Cs3InSb2 in #72 by r2SCAN+rVV10 → distance to the next valence band 0.02 eV